Task: estimate the r2SCAN result for vanadium silicide (V<sub>2</sub>Si) (space group Pnma).
Answer: C<sub>44</sub> 132 GPa, C<sub>55</sub> 98.9 GPa and C<sub>66</sub> 160 GPa

Q: What does r2SCAN give for strontium gold indium germanide (Sr<sub>2</sub>Au<sub>3</sub>InGe<sub>4</sub>) (space group P-4m2)?
A: The C<sub>11</sub> is 103 GPa, the C<sub>12</sub> is 50.7 GPa, the C<sub>13</sub> is 63.6 GPa, the C<sub>33</sub> is 117 GPa and the C<sub>66</sub> is 26.1 GPa.